Computed values

Calculations on Ag2Se2O7 [P2_1/c] with r²SCAN yield a mean Bader atomic volume of silver of 19.4 Å³, a mean Bader atomic volume of selenium of 8.7 Å³ and a mean Bader atomic volume of oxygen of 15.7 Å³. Calculations on YIrAl4Si2 [P4/mmm] with r²SCAN yield a mean Bader atomic volume of yttrium of 16.6 Å³, a mean Bader atomic volume of iridium of 40.3 Å³, a mean Bader atomic volume of aluminum of 7.0 Å³ and a mean Bader atomic volume of silicon of 28.2 Å³. With r²SCAN, we obtain for Lu(TeO3)F [P21/m] a mean Bader atomic volume of lutetium of 11.7 Å³, a mean Bader atomic volume of tellurium of 23.5 Å³, a mean Bader atomic volume of oxygen of 16.2 Å³ and a mean Bader atomic volume of fluorine of 17.2 Å³. With r²SCAN, we obtain for TiCoPt [Cmcm] a mean Bader atomic volume of titanium of 9.2 Å³, a mean Bader atomic volume of cobalt of 12.0 Å³ and a mean Bader atomic volume of platinum of 20.1 Å³.